formula & symmetry & functional & remark & result \\
\hline
CsKMgSe₂ (cesium potassium magnesium selenide) & P4̄m2 & SevenNet-0+D3(BJ) (machine-learned potential) & - & volume of the conventional unit cell (5 atoms) 173.1 Å³; volume per atom 34.62 Å³ \\
SiSb₄Se₇ & P3̄m1 & r2SCAN+rVV10 & - & volume of the conventional unit cell (12 atoms) 310.7 Å³; volume per atom 25.89 Å³ \\
MgTlSbCl₆ & P312 & rMS-RPBEl & - & volume of the conventional unit cell (9 atoms) 302.6 Å³ \\
LaZn₂Si₂N & P4/mmm & MACE-MPA-0 (machine-learned potential) & - & volume of the conventional unit cell (Z = 1) 98.36 Å³; volume per atom 16.39 Å³ \\
SnPbPCl & P2/m & LDA & - & volume of the conventional unit cell (Z = 2) 203.4 Å³; volume per atom 25.42 Å³ \\
La-Ir-In compound La₆Ir₂In & C2/m & r²SCAN & - & volume of the conventional unit cell (Z = 2) 538.9 Å³; volume per atom 29.94 Å³ \\
Mg₂Ga₂Te₅ (magnesium gallium telluride) & C2 & HSE06 & - & volume of the conventional unit cell 598.3 Å³; number of formula units Z 2; volume per atom 33.24 Å³ \\
FrCsKLaI₆ & F4̄3m & PBE0 & - & volume of the conventional unit cell 2214 Å³; number of atoms in the cell 40 \\
SnGe (tin germanide) & Pmma & PET-OMat-S (machine-learned potential) & - & volume of the conventional unit cell 120.4 Å³; number of formula units Z 2 \\
LaBiAl₂O₆ (lanthanum bismuth aluminum oxide) & P4/mmm & PBEsol & - & volume of the conventional unit cell 106.5 Å³; number of formula units Z 1 \\
Mg-Y-Hg-Au compound Mg₂Y₂HgAu₃ & I4mm & r²SCAN & - & volume of the conventional unit cell (16 atoms) 335.1 Å³; volume per atom 20.94 Å³ \\
Au-Tl compound AuTl₂ & Pnma & r²SCAN & - & volume of the conventional unit cell 321.6 Å³; number of atoms in the cell 12; volume per atom 26.80 Å³ \\
chalcostibite CuSbS2 & Pnma & revPBE & - & volume of the conventional unit cell (16 atoms) 352.8 Å³; volume per atom 22.05 Å³ \\
Pt-Al compound PtAl₅ & I4/mcm & PET-MAD-S 1.6 (machine-learned potential) & - & volume of the conventional unit cell 396.4 Å³; number of formula units Z 4 \\
LiNbO3-type GaFeO3 & R3c & PBEsol & not the ground state & volume of the conventional unit cell (hexagonal axes, 30 atoms) 299.3 Å³ \\
LiAgGa₂S₄ (lithium silver gallium sulfide) & I4̄2m & PBEsol & - & volume of the conventional unit cell 322.2 Å³; number of atoms in the cell 16 \\